Calculated properties

When Mg7Al22O40 in Cm is calculated with r2SCAN, the atomic volume is 9.4 Å³/atom. When IrRuY2 in Fm-3m is calculated with r2SCAN, the Y 4d partial density of states at the Fermi level per eV per Y atom is 0.31, the Ru 4d partial density of states at the Fermi level per eV per Ru atom is 0.48 and the Ir 5d partial density of states at the Fermi level per eV per Ir atom is 0.25. We ran r2SCAN on ReBa2LiN4 in P2_1/m (300 K) and found that its median free path ℓ of the phonons that carry heat is 26 nm, its κ-weighted median phonon speed is 2.1 km/s and its median phonon scattering time for heat-carrying modes is 11 ps. We ran r²SCAN+rVV10 on In2HoCsBr6 in R3 and found that its electron effective mass in the ab plane is 1.2 m_e and its me*[001] is 0.93 m_e.